3R-Ta₂CS₂ in R3̄m | DFT-r2SCAN | cell volume (hexagonal axes, 15 atoms) 244.9 Å³